Calculated properties

| compound | space group | method | electron density of states mass [m_e] | effective density of conduction states at 300 K [per cm³] | distance to the next conduction band [eV] | hole mass [m_e] | hole density of states mass [m_e] | effective density of valence states at 300 K [per cm³] |
|---|---|---|---|---|---|---|---|---|
| Cs2SrI2Cl2 | I4/mmm | r²SCAN+rVV10 | 0.35 | 5.2e+18 | 0.26 | 3.1 | 5.7 | 3.4e+20 |